DFT results

Re5RuB12 in No. 189 by DFT (r2SCAN) → unit cell volume 162.5 Å³, number of atoms in the cell 18
rhombohedral Bi2Se3 in R-3m by PBE+D3 → unit cell volume (hexagonal axes, 15 atoms) 435.5 Å³
InGaN2 in No. 156 by DFT (PBEsol) → unit cell volume 53.41 Å³, number of atoms in the cell 4, volume per atom 13.35 Å³
Pb2SnSe3 in Cmmm by DFT (PBEsol) → unit cell volume 666.2 Å³, number of atoms in the cell 24
Y3Mn3S8 in R-3m by DFT (r2SCAN) → unit cell volume (hexagonal axes) 968.1 Å³, number of formula units Z 3
elpasolite Rb2KFeF6 by revPBE → unit cell volume 775.1 Å³, number of atoms in the cell 40
Rb2LiRhCl6 in No. 164 by PET-MAD-S 1.6 (machine-learned potential) → unit cell volume 253.0 Å³, number of formula units Z 1, volume per atom 25.30 Å³
Cu6TaNbSe8 in No. 111 by DFT (PBEsol) → unit cell volume 352.2 Å³, number of formula units Z 1
YMn2Cd in No. 160 by MACE-MPA-0 (machine-learned potential) → unit cell volume (hexagonal axes) 240.7 Å³, number of atoms in the cell 12
La2Au2Cu in C2/m by DFT (PBEsol) → unit cell volume 468.0 Å³, number of atoms in the cell 20
Mg2TaAlB8 in No. 191 by DFT (r2SCAN) → unit cell volume 109.6 Å³, number of atoms in the cell 12
FrCo3O6 in No. 12 by r2SCAN+U → unit cell volume (Z = 2) 296.0 Å³
RhCd2Pb in No. 225 by DFT (r2SCAN) → unit cell volume 328.8 Å³, number of formula units Z 4, volume per atom 20.55 Å³
ReO3 (rhenium trioxide) in No. 182 by DFT (PBEsol) → unit cell volume (Z = 2) 90.23 Å³
Ca6Zn5Si in No. 65 by DFT (r2SCAN) → unit cell volume 577.4 Å³, number of formula units Z 2
LiCa2InO4 in No. 10 by DFT (r2SCAN) → unit cell volume (Z = 1) 98.16 Å³